## AlCu<sub>2</sub>Se<sub>2</sub>S [Cc, monoclinic], calculated at 300 K
r²SCAN results
remark: metallic, and in good metals electrons carry most of the heat; the lattice part leaves out scattering by electrons, so may be too high
phonon thermal conductivity: 8.0 W/m·K
lattice thermal conductivity without isotope scattering: 8.1 W/m·K
lattice thermal conductivity at a grain size of 100 nm: 3.3 W/m·K
lattice contribution to the thermal diffusivity: 4.3 mm²/s
C<sub>V</sub>: 1.89 MJ/(m³ K)
mode-heat-capacity-weighted average anharmonic linewidth as a percentage of frequency: 1.6

## RbGdO2 [R-3m], at 600 K
r²SCAN results
a-axis κ<sub>ph</sub> within one 100 nm crystallite: 3.3 W/m·K
κ<sub>L</sub> along b in a single 100 nm grain: 3.3 W/m·K
lattice contribution to the thermal conductivity along c within one grain of size 100 nm: 1.5 W/m·K

## Cu<sub>3</sub>PdLa<sub>3</sub> [Imm2, orthorhombic]
r²SCAN results
incompressibility: 53 GPa

## AlTa<sub>3</sub>C<sub>2</sub> [P6<sub>3</sub>/mmc, hexagonal], uniaxial [1-100] strain of +1.5%, laterally clamped
N12 results
density of states within about 0.4 eV of the Fermi energy: 0.220 states/eV per atom

## Sr6ZrO8 [Fm-3m]
r²SCAN results
pressure shift rate of the highest-frequency vibrational mode: 3.4 cm-1/GPa
Grüneisen constant of the highest-frequency vibration: 0.55
minimum mode Grüneisen parameter for frequencies at or above 50 cm-1: 0.55
elastic bulk modulus: 93 GPa

## Pd<sub>3</sub>Y<sub>2</sub>Sr [P4/mmm, tetragonal]
r²SCAN results
Im ε<sub>inter</sub> at ħω = 0.5 eV: 30
Im ε<sub>inter</sub> at ħω = 0.75 eV: 11
Im ε<sub>inter</sub> at ħω = 1 eV: 12
Im ε<sub>inter</sub> at ħω = 1.25 eV: 18
Im ε<sub>inter</sub> at ħω = 1.5 eV: 17
Im ε<sub>inter</sub> at ħω = 2 eV: 9.7

## K3F2Br [Immm], +4.5% uniaxial strain along [100], other dimensions held
r²SCAN results
lowest ω<sub>opt</sub>(Γ) (< 0 if imaginary): 46.59 1/cm
direction-averaged optical dielectric constant: 2.113
long-wavelength index of refraction (isotropic average): 1.454

## Ir<sub>2</sub>YB<sub>2</sub> [Fddd, orthorhombic]
r²SCAN results
λ at the reflectance dip: 690 nm
reflectivity at the dip: 33 %

## RhNi<sub>3</sub>Y<sub>2</sub>Ge<sub>4</sub> [P-4m2, tetragonal]
r²SCAN results
Y 4d projected DOS at the Fermi level (states/eV per Y atom): 0.57
Ni 3d projected DOS at the Fermi level (states/eV per Ni atom): 0.39
Rh 4d projected DOS at the Fermi level (states/eV per Rh atom): 0.53
Ge 4s projected DOS at the Fermi level (states/eV per Ge atom): 0.031
Ge 4p projected DOS at the Fermi level (states/eV per Ge atom): 0.27

## Au<sub>4</sub>Cu<sub>22</sub>Pt [F-43m, cubic]
r²SCAN results
incompressibility: 163 GPa

## Ga<sub>4</sub>Cu [Cmcm, orthorhombic]
r²SCAN results
G-modulus: 23.2 GPa
modulus of elasticity: 63.1 GPa
lateral contraction ratio ν: 0.36
mass density: 6.71 g cm⁻³
bulk modulus: 74.4 GPa
universal anisotropy factor A<sub>U</sub>: 1.5

## Ni<sub>5</sub>Ti [Cmmm, orthorhombic], uniaxially strained by -3% along [001]
GGA-PBEsol results
lowest ω<sub>opt</sub>(Γ) (< 0 if imaginary): 170.6 1/cm

## Zn<sub>11</sub>RhSr [C2/m, monoclinic]
r²SCAN results
absorption cross section per unit volume of a small sphere in water from 400 to 700 nm: 14 μm²/μm³
absorption cross section per unit volume of a small sphere in water from 700 to 1350 nm: 3.2 μm²/μm³

## MnFr<sub>2</sub>Cl<sub>5</sub> [I4mm, tetragonal]
r2SCAN+U+rVV10 results
μ<sub>0M</sub>: 0.17 T

## LiHSeO3 [P212121]
r²SCAN results
calculated bandgap energy: 4.9 eV

## Cs<sub>2</sub>GeF<sub>6</sub> [Fm-3m, cubic], n-type conduction
r2SCAN with spin–orbit coupling results
max. power factor/τ (T = 300 K): 3.2 ×10¹⁰ W/(m K² s)
max. power factor/τ (T = 600 K): 8.8 ×10¹⁰ W/(m K² s)
max. power factor/τ (T = 900 K): 16 ×10¹⁰ W/(m K² s)